First-principles data

rhombohedral SrNi2V2O8 (space group R-3) | r2SCAN+U | root mean square atomic displacement (Sr, ∥ c, 298 K): 0.115 Å | root mean square atomic displacement (Sr, ⊥ c, 298 K): 0.138 Å | root mean square atomic displacement (Ni, ∥ c, 298 K): 0.085 Å | root mean square atomic displacement (Ni, ⊥ c, 298 K): 0.069 Å | root mean square atomic displacement (V, ∥ c, 298 K): 0.073 Å | root mean square atomic displacement (V, ⊥ c, 298 K): 0.069 Å
In(101)/Sn-terminated Ti2SnC(0001) (211 MAX structure) | r2SCAN+rVV10 | work of separation W_sep: 1.43 J/m^2 | min(W_sep, 2γ_metal): 1.03 J/m^2 | θ_c: 0 degrees | equilibrium interface separation d_eq: 2.80 Å